First-principles data

Zr3V2Ge3B in P63/mcm by r²SCAN => unit cell volume 287.3 Å³, number of atoms in the cell 18
Sr2HfSbO6 in P21/c, monoclinic by MACE-MPA-0 (machine-learned potential) => unit cell volume (Z = 2) 284.6 Å³, volume per atom 14.23 Å³
CuCrSO5 in C2/m, monoclinic by PBE+U => conventional cell volume 403.5 Å³, number of atoms in the cell 32, volume per atom 12.61 Å³
CaMoO3 in P-1, triclinic by r2SCAN+rVV10 => cell volume (10 atoms) 122.5 Å³
NiCu2Sn2 in P-6m2, hexagonal by SOGGA => cell volume (Z = 1) 79.07 Å³, volume per atom 15.81 Å³
bcc Cu by MACE-MPA-0 (machine-learned potential) => unit cell volume (2 atoms) 24.23 Å³
Sn3Ge3N8 in R-3m by PBEsol => conventional cell volume (hexagonal axes) 486.5 Å³, number of formula units Z 3
Ca5MgSe6 in Cm, monoclinic by PBEsol => cell volume V 788.9 Å³, number of formula units Z 2
AuCuSn8 in C222 by SevenNet-l3i5 (machine-learned potential) => unit cell volume (20 atoms) 509.4 Å³, volume per atom 25.47 Å³
Rb2HOBr in P21/m by LDA => conventional cell volume (Z = 2) 235.9 Å³
Ga6NP3Sb2 in P3m1, trigonal by r²SCAN => unit cell volume 256.9 Å³, number of formula units Z 1
ZrCu5P in P4/mmm, tetragonal by vdW-DF3-opt2 => volume of the conventional unit cell (Z = 1) 99.58 Å³, volume per atom 14.23 Å³
Tb2Ni3Sb4 in P-4m2 by r²SCAN => cell volume V 189.0 Å³, number of formula units Z 1, volume per atom 21.00 Å³
LuZr in P-6m2 by r²SCAN => cell volume V 51.56 Å³, number of formula units Z 1
Ta6RhPt in P4/mmm, tetragonal by PET-MAD-S 1.6 (machine-learned potential) => conventional cell volume 137.1 Å³, number of formula units Z 1
ZnCdV2O7 in C2 by SevenNet-0 (machine-learned potential) => unit cell volume 301.0 Å³, number of formula units Z 2
SrBiSbO6 in P-31c, trigonal by r²SCAN => unit cell volume (18 atoms) 274.9 Å³
Y2BrF5 in P21/c, monoclinic by r²SCAN => volume of the unit cell 486.4 Å³, number of formula units Z 4, volume per atom 15.20 Å³
Sr2BN2I in R-3m, rhombohedral by PBE => unit cell volume (hexagonal axes, Z = 3) 429.3 Å³, volume per atom 23.85 Å³
AgPd3Hf4Ti8S24 in P-31m, trigonal by r²SCAN => volume of the conventional unit cell 779.2 Å³, number of atoms in the cell 40
ordered Mg0.5Zn0.5S in I-42d, tetragonal by PET-MAD-S 1.6 (machine-learned potential) => cell volume V (16 atoms) 337.2 Å³
IrNi3Sn4 in R3m, rhombohedral by RPBE => unit cell volume (hexagonal axes, 24 atoms) 434.9 Å³
TmCu2Ge2 in I4/mmm, tetragonal by r²SCAN => unit-cell volume (Z = 2) 163.1 Å³
BaMnVF7 in C2/c by r2SCAN+U => cell volume V 1067 Å³, number of atoms in the cell 80
Cs2GeSe4 in C2/m, monoclinic by r2SCAN+rVV10 => unit cell volume 997.9 Å³, number of formula units Z 4
MoZn7 in Fm-3m, cubic by optPBE-vdW => unit cell volume 485.8 Å³, number of formula units Z 4, volume per atom 15.18 Å³
K2CaC2O6 in R-3m, rhombohedral by PBE => volume of the conventional unit cell (hexagonal axes) 476.8 Å³, number of atoms in the cell 33
HfSiO4 in P2, monoclinic by SevenNet-l3i5+D3(BJ) (machine-learned potential) => conventional cell volume 303.0 Å³, number of formula units Z 3
Pr2NiCoO6 in P21/c, monoclinic by r2SCAN+U => unit-cell volume (Z = 2) 226.8 Å³
FeZnZr2O6 in R3, rhombohedral by PBEsol => conventional cell volume (hexagonal axes, 30 atoms) 344.7 Å³, volume per atom 11.49 Å³
Ti2IrCo in R-3m, rhombohedral by HSE06 => cell volume (hexagonal axes) 171.9 Å³, number of formula units Z 3, volume per atom 14.32 Å³
Ba5Bi3 in P63/mcm, hexagonal by PET-OMAD-S (machine-learned potential) => unit cell volume 693.7 Å³, number of formula units Z 2, volume per atom 43.36 Å³